crystal  space group  theory  remark  result
Pb2RbBr5  I4/mcm, #140  vdW-DF-cx  -  unit cell volume (32 atoms) 1008 Å³
Nb5GeSb2  I4/mcm, #140  r2SCAN+rVV10  -  unit cell volume (32 atoms) 578.9 Å³; volume per atom 18.09 Å³
Ga3AlN4  Pm  PBEsol  -  unit cell volume 89.17 Å³; number of formula units Z 1
ZnAgPO4  I-4, #82  r2SCAN  -  unit cell volume 198.5 Å³; number of atoms in the cell 14; volume per atom 14.18 Å³
CoCaGe  P4/nmm, #129  HSE12s  -  unit cell volume (6 atoms) 113.2 Å³
CuNi3  I4/mmm, #139  SevenNet-0 (machine-learned potential)  -  unit cell volume 88.21 Å³; number of formula units Z 2
Sr2PdSn3  Cm  r2SCAN  -  unit cell volume (Z = 2) 332.1 Å³
L12 AuCu3  Pm-3m, #221  PBEsol  -  unit cell volume 51.02 Å³; number of atoms in the cell 4
PdAuIn8  C222  MACE-MPA-0 (machine-learned potential)  -  unit cell volume 501.3 Å³; number of formula units Z 2
CdI2  P-3m1, #164  MACE-MPA-0+D3(BJ) (machine-learned potential)  -  unit cell volume 845.0 Å³; number of atoms in the cell 24
GeS  R3m, #160  MACE-MPA-0 (machine-learned potential)  -  unit cell volume (hexagonal axes) 126.0 Å³; number of formula units Z 3; volume per atom 21.01 Å³
Zn5S2Se2Te  Imm2, #44  Stillinger-Weber (force field)  -  unit cell volume 456.7 Å³; number of formula units Z 2
Mg2Au4AlSn  R-3m  r2SCAN  -  unit cell volume (hexagonal axes, 24 atoms) 434.9 Å³
Ba5C2F2  C2/m, #12  r2SCAN  -  unit cell volume 599.8 Å³; number of formula units Z 2
NiIrSi2  Pmn21, #31  r2SCAN  -  unit cell volume 106.2 Å³; number of atoms in the cell 8
NbLuO4  P-4m2, #115  LAK  -  unit cell volume 69.93 Å³; number of atoms in the cell 6; volume per atom 11.66 Å³
In4S5Se  C2  PET-OMAD-S (machine-learned potential)  -  unit cell volume 450.9 Å³; number of atoms in the cell 20
Ni6PtFe  Pmm2, #25  PBEsol  -  unit cell volume 89.23 Å³; number of formula units Z 1
NiCa2N2  C2/m, #12  r2SCAN  -  unit cell volume (20 atoms) 300.6 Å³; volume per atom 15.03 Å³
Nb2W3Mo4  P-3m1  PBEsol  -  unit cell volume 142.8 Å³; number of formula units Z 1
RhRu  P-3m1, #164  r2SCAN  -  unit cell volume (Z = 2) 54.52 Å³; volume per atom 13.63 Å³
Ba3CaFe2Se9  P3m1  r2SCAN  not the ground state  unit cell volume (Z = 1) 423.6 Å³; volume per atom 28.24 Å³
LiNaRb2Te2  P-4m2, #115  r2SCAN  -  unit cell volume 211.4 Å³; number of formula units Z 1
In6AuPt2Pd3  Immm, #71  PBEsol  -  unit cell volume 422.2 Å³; number of atoms in the cell 24